Simulation summary

## NaPdTeO₆ in #163
r2SCAN meta-GGA results
energy above the ground-state hull: 88 meV per atom
atomization energy per atom: 3.63 eV/atom
N(E_F): 0.50 per eV per atom
unrenormalised electronic heat capacity coefficient: 10.71 mJ/(mol K²)
calculated density: 5.03 g/cm3
ΔE_f with SOC: -0.906 eV/atom

## Sr₃Ag₂Ga₇ in #166
r2SCAN meta-GGA results
energy above the ground-state hull: 104 meV per atom
atomization energy per atom: 2.96 eV/atom
N(E_F): 0.36 per eV per atom
unrenormalised electronic heat capacity coefficient: 10.2 mJ/(mol K²)
calculated density: 6.25 g/cm3

## TiPdSb in #62
r2SCAN meta-GGA results
energy above the ground-state hull: 74 meV per atom
atomization energy per atom: 4.35 eV/atom
N(E_F): 0.39 per eV per atom
unrenormalised electronic heat capacity coefficient: 2.76 mJ/(mol K²)
calculated density: 8.32 g/cm3
ΔE_f with SOC: -0.566 eV/atom

## LaCoSi₂ in #63
PBEsol+DMFT results
γ: 12.756 mJ/(mol K²)

## Mg2NiRh in P4/mmm
r2SCAN meta-GGA results
energy above the ground-state hull: 41 meV per atom
atomization energy per atom: 3.68 eV/atom
N(E_F): 0.38 per eV per atom
unrenormalised electronic heat capacity coefficient: 3.56 mJ/(mol K²)
calculated density: 6.13 g/cm3

## SrNi₃Zn₆ in #160
r2SCAN meta-GGA results
energy above the ground-state hull: 112 meV per atom
atomization energy per atom: 2.61 eV/atom
N(E_F): 0.33 per eV per atom
unrenormalised electronic heat capacity coefficient: 7.9 mJ/(mol K²)
calculated density: 7.13 g/cm3

## Np₂AsN₂ in #164
r2SCAN meta-GGA results
energy above the ground-state hull: 0.0 meV per atom
atomization energy per atom: 5.71 eV/atom
N(E_F): 0.58 per eV per atom
unrenormalised electronic heat capacity coefficient: 6.80 mJ/(mol K²)
calculated density: 11.07 g/cm3
ΔE_f with SOC: -1.506 eV/atom

## amorphous Sb15Se54S31
r2SCAN+rVV10 results
remark: a learned potential made the glass
phonon entropy at room temperature: 4.93 k_B per atom
zero point energy E_ZP: 28.6 meV per atom